We ran r²SCAN on Co₃Fe₃Ge₂ (Pmmm) and found that its CIELAB lightness L* is 79, its CIELAB a* (+ red, − green) is 1, its CIELAB yellow-blue coordinate b* is 3 and its CIE 1976 a,b chroma is 4.